r2SCAN predicts that HfScZn6 (space group Amm2) has a CIELAB lightness L* of 79, a CIELAB a* of 0.00, a color parameter b* of 6 and a C* (CIELAB color) of 6.
r2SCAN gives BaF7Ta (space group Pa-3) a highest LO frequency of the IR-active modes of 651 cm⁻¹.
r2SCAN with HSE06's shift predicts that amorphous La50Zr36Ti14 oxide (remark: a learned potential made the glass) has a computed Tauc gap energy ET of 4.54 eV and a refractive index n at λ = 633 nm of 2.141.
r2SCAN gives Au2LaSc (space group P4/mmm) an orbital-resolved DOS at EF for La 5d (eV⁻¹ per La atom) of 1.00, an orbital-resolved DOS at EF for La 4f (eV⁻¹ per La atom) of 0.13, an orbital-resolved DOS at EF for Sc 3d (eV⁻¹ per Sc atom) of 0.63 and an orbital-resolved DOS at EF for Au 5d (eV⁻¹ per Au atom) of 0.075.